Calculated properties

crystal	space group	functional	remark	result
Ni4MnO5	R-3m	r2SCAN+U	-	unit-cell volume (hexagonal axes) 284.1 Å³; number of atoms in the cell 30; volume per atom 9.470 Å³
Cu5SrP3	Cmcm	r2SCAN	-	unit-cell volume (Z = 4) 542.9 Å³
GaAuHf	P-6m2	MACE-MPA-0 (machine-learned potential)	-	unit-cell volume (Z = 2) 109.8 Å³
Zr2SnHfS8	P2/m	PET-MAD-S 1.6+D3(BJ) (machine-learned potential)	-	unit-cell volume (12 atoms) 274.2 Å³; volume per atom 22.85 Å³
Al3In3AsSb5	Pmm2	PBEsol	-	unit-cell volume 367.1 Å³; number of atoms in the cell 12
Ta3NbC2N2	P3m1	PBE	-	unit-cell volume 109.3 Å³; number of formula units Z 1
InCsBr2	C2/c	r2SCAN	-	unit-cell volume (Z = 4) 676.3 Å³
double perovskite OsLa2NaO6	-	r2SCAN	-	unit-cell volume (20 atoms) 269.2 Å³
chalcopyrite BeSiN2	I-42d	r2SCAN	-	unit-cell volume (Z = 4) 133.4 Å³
Co2As2O7 (cobalt pyroarsenate)	P21/c	r2SCAN+U	-	unit-cell volume (Z = 4) 539.9 Å³
RbCl (rubidium chloride)	Pm-3m	HSE06	-	unit-cell volume 62.54 Å³; number of formula units Z 1
ZrGeO4 (zirconium germanate)	R-3m	LDA	-	unit-cell volume (hexagonal axes, Z = 3) 179.4 Å³
Ga4FeLaGe2	P4/mmm	r2SCAN	-	unit-cell volume 149.4 Å³; number of atoms in the cell 8; volume per atom 18.67 Å³
Al2Tl2SO3	R-3m	SevenNet-0 (machine-learned potential)	-	unit-cell volume (hexagonal axes, 24 atoms) 480.2 Å³
BiSbSe2Te	R3m	PET-OMat-S+D3(BJ) (machine-learned potential)	-	unit-cell volume (hexagonal axes, 15 atoms) 436.7 Å³; volume per atom 29.11 Å³
RuV2CoO6	R3	PBEsol	doubtful	unit-cell volume (hexagonal axes) 281.7 Å³; number of atoms in the cell 30
Zn4Se3Te	Cm	PBEsol	-	unit-cell volume 379.4 Å³; number of atoms in the cell 16; volume per atom 23.71 Å³
In3As2Sb	I-4m2	PBE+D3(BJ)	-	unit-cell volume (12 atoms) 364.5 Å³
TlCs6Sb3	P21/m	r2SCAN+rVV10	-	unit-cell volume 910.0 Å³; number of atoms in the cell 20
LaVO4 (lanthanum vanadate)	P21/c	r2SCAN	-	unit-cell volume (24 atoms) 334.3 Å³
Ta3Se2S2	Cm	PBE	-	unit-cell volume 261.4 Å³; number of formula units Z 2
orthorhombic mercury(II) oxide	-	r2SCAN+D3(BJ)	-	unit-cell volume (Z = 4) 130.0 Å³; volume per atom 16.25 Å³
GaBi2Se4	R-3m	r2SCAN+rVV10	-	unit-cell volume (hexagonal axes, Z = 3) 555.2 Å³
Al2Ga2NAs3	Cm	MACE-MPA-0 (machine-learned potential)	-	unit-cell volume 631.9 Å³; number of atoms in the cell 32